SiAs2O7 [P63/m] by hybrid DFT (HSE06) => calculated band gap 5.40 eV
CoTi₃O₇ [P1̄, no. 2] by hybrid DFT (HSE06) => calculated band gap 3.02 eV